{"formula": "WReS2Se2", "sg": "P3m1", "xc": "optB88-vdW", "unit cell volume [Å³]": 117.8, "number of formula units Z": 1}
{"formula": "BaSrPb₄", "sg": "P2/m", "xc": "DFT-r2SCAN", "cell volume (6 atoms) [Å³]": 219.5}